Calculated properties

Ta-Pt compound TaPt8 (I4/mmm, #139) by HISS -> cell volume V (18 atoms) 272.5 Å³
TiSe2 (Pbcn) by rSCAN -> unit cell volume 264.7 Å³, number of atoms in the cell 12, volume per atom 22.06 Å³
lead ruthenium sulfide (PbRu2S6) (P-31m, #162) by DFT (PBEsol) -> cell volume (9 atoms) 164.2 Å³
potassium silver zirconium fluoride (KAgZrF6) (P312, #149) by DFT (r2SCAN) -> volume of the conventional unit cell 165.7 Å³, number of formula units Z 1
V3SnO4F6 (Fm-3m, #225) by PBE+U -> unit cell volume (Z = 8) 1135 Å³, volume per atom 10.13 Å³
C17H13ClO6 (P-1, #2) by r2SCAN+rVV10 -> volume of the unit cell 679.3 Å³, number of formula units Z 2, volume per atom 9.180 Å³
LuKPo2 (P6_3/mmc, #194) by vdW-DF-C09 -> cell volume V (Z = 2) 285.9 Å³
VMgSiO4 (P4_122, #91) by DFT (r2SCAN) -> unit-cell volume 269.9 Å³, number of atoms in the cell 28, volume per atom 9.640 Å³